Computed values

phosphorene/SiH bilayer by r²SCAN+rVV10 → E_bind 10.3 meV/Å², interlayer spacing 2.70 Å, interfacial dipole 0.0293 eV